cubic TiTaNbIr (#216) by SevenNet-0 (machine-learned potential) => unit cell volume 264.3 Å³, number of atoms in the cell 16
cubic CoMn (#221) by PBEsol => cell volume V (2 atoms) 22.16 Å³, volume per atom 11.08 Å³